Computed values

1. trigonal MgRhPuO₆ [P-31c]: r2SCAN+U electric field gradient Vzz at Mg -0.128 ×10²¹ V/m², Mg quadrupolar asymmetry parameter ηQ 0.00, magnitude of CQ(Mg) 0.616 MHz, Mg NQR frequency ν_NQR (highest line) 0.185 MHz, electric field gradient Vzz at Rh -3.92 ×10²¹ V/m², Rh quadrupolar asymmetry parameter ηQ 0.00
2. In0.0625Al0.3125Ga0.625As/In0.3125Al0.6875As on InP(110): HSE06 + spin-orbit coupling CBO (In₀.₃₁₂₅Al₀.₆₈₇₅As relative to In₀.₀₆₂₅Al₀.₃₁₂₅Ga₀.₆₂₅As) 0.419 eV, VBO (In₀.₀₆₂₅Al₀.₃₁₂₅Ga₀.₆₂₅As relative to In₀.₃₁₂₅Al₀.₆₈₇₅As) 0.281 eV, calculated band gap Eg of In₀.₀₆₂₅Al₀.₃₁₂₅Ga₀.₆₂₅As 0.933 eV, calculated band gap Eg of In₀.₃₁₂₅Al₀.₆₈₇₅As 1.633 eV
3. CrO(PO4) [Pnma]: r2SCAN+U ⟨q_Bader⟩(Cr) 2.22 e, ⟨q_Bader⟩(P) 3.90 e, ⟨q_Bader⟩(O) -1.22 e
4. trigonal ZrP₂O₆F₂ [P-3m1], n-type carriers: r2SCAN + spin-orbit coupling thermopower S with 1e+18 carriers/cm³ at 600 K -657 μV K⁻¹, thermopower S with 1e+19 carriers/cm³ at 600 K -459 μV K⁻¹, thermopower S with 1e+20 carriers/cm³ at 600 K -263 μV K⁻¹, thermopower S with 1e+21 carriers/cm³ at 600 K -89 μV K⁻¹